monoclinic AlPSeS$_2$ (C2/m) | HSE06+D3(BJ) | cell volume 449.6 Å³ | number of formula units Z 4 | volume per atom 22.48 Å³
NiAlO4 (Pmmm) | MACE-MPA-0 (machine-learned potential) | cell volume (12 atoms) 110.8 Å³ | volume per atom 9.232 Å³
orthorhombic GaIn$_4$B$_2$N$_7$ (Imm2) | r²SCAN | cell volume 329.9 Å³ | number of atoms in the cell 28 | volume per atom 11.78 Å³
hexagonal GaInN$_2$ (P$\bar{6}$m2) | r²SCAN | cell volume (4 atoms) 52.71 Å³
orthorhombic carborundum (Imm2) | r²SCAN | cell volume (12 atoms) 130.6 Å³ | volume per atom 10.89 Å³
orthorhombic Pt$_2$MgSc$_2$ (Immm) | r²SCAN | cell volume 188.2 Å³ | number of formula units Z 2
monoclinic CdZn$_3$Mg$_4$Te$_8$ (C2) | GGA-PBEsol | cell volume 1004 Å³ | number of formula units Z 2
orthorhombic Co$_2$SrGeN (Cmcm) | r²SCAN+rVV10 | cell volume 283.0 Å³ | number of formula units Z 4
rhombohedral Al$_7$Ca$_4$Sr$_3$ (R$\bar{3}$m) | r²SCAN | cell volume (hexagonal axes, Z = 3) 1170 Å³
HoSeF (Pnma) | r²SCAN | cell volume 751.3 Å³ | number of formula units Z 12
Cl6 Ir1 K1 Rb2 (I4/m, tetragonal) | DFT-LDA | cell volume 519.0 Å³ | number of atoms in the cell 20 | volume per atom 25.95 Å³
Cu3SnO4 (I4mm) | rev-vdW-DF2 | cell volume (Z = 2) 220.4 Å³ | volume per atom 13.77 Å³
hexagonal cupric telluride (P6$_3$/mmc) | GGA-PBEsol | cell volume (Z = 6) 289.6 Å³
tetragonal Au$_2$LaSi$_2$ (I4/mmm) | r²SCAN | cell volume (Z = 2) 195.8 Å³
monoclinic Cd$_4$Pd$_4$Sr$_5$Ba (C2) | GGA-PBEsol (remark: doubtful: it relaxed to a cell whose proportions differ from the given one's by over 8%) | cell volume 795.0 Å³ | number of formula units Z 2
monoclinic W$_2$TaGe (C2/m) | r²SCAN | cell volume 2330 Å³ | number of formula units Z 36
monoclinic hafnium titanate (C2/m) | GGA-PBE | cell volume 311.5 Å³ | number of atoms in the cell 24
ZrPtS3Te (P3m1) | optB88-vdW | cell volume 139.8 Å³ | number of formula units Z 1
hexagonal Al$_3$Ga$_2$PtSc$_3$ (P$\bar{6}$2m) | MACE-MPA-0 (machine-learned potential) | cell volume (9 atoms) 161.5 Å³
L12 Rh$_3$V | PET-MAD-S 1.6 (machine-learned potential) | cell volume 53.68 Å³ | number of atoms in the cell 4 | volume per atom 13.42 Å³
rhombohedral PbLi$_2$TeO$_6$ (R3) | r²SCAN+rVV10 | cell volume (hexagonal axes, 30 atoms) 323.7 Å³
orthorhombic Ga$_4$Y$_3$ (Cmcm) | GGA-PBE | cell volume (Z = 4) 630.3 Å³ | volume per atom 22.51 Å³
trigonal AlGaRaO$_4$ (P321) | r²SCAN | cell volume 223.6 Å³ | number of formula units Z 2
orthorhombic potassium trichlorocadmate (Pnma) | r²SCAN+rVV10 | cell volume 501.0 Å³ | number of atoms in the cell 20 | volume per atom 25.05 Å³
Heusler Fe$_2$MnSi | GGA-PBEsol | cell volume 168.3 Å³ | number of atoms in the cell 16 | volume per atom 10.52 Å³
LuB12 (Fm-3m) | r²SCAN | cell volume 412.3 Å³ | number of formula units Z 4 | volume per atom 7.929 Å³
monoclinic tungsten(V) oxytribromide (C2/m) | r²SCAN | cell volume (20 atoms) 539.8 Å³
rhombohedral lutetium orthoaluminate (R32) | GGA-PBE | cell volume (hexagonal axes, 30 atoms) 333.9 Å³
AgBi3S5 (C2/m) | PET-MAD-S 1.6 (machine-learned potential) | cell volume (Z = 4) 906.3 Å³ | volume per atom 25.18 Å³
hexagonal Bi$_2$MnZr$_6$ (P$\bar{6}$2m) | GGA-PBEsol | cell volume 193.0 Å³ | number of atoms in the cell 9
monoclinic Mg$_4$BrClI$_6$ (Cm) | HSE06+D3 | cell volume (24 atoms) 794.2 Å³
monoclinic Cr$_2$Ta$_4$Ge$_3$C$_3$ (C2/c) | r²SCAN | cell volume 641.8 Å³ | number of atoms in the cell 48 | volume per atom 13.37 Å³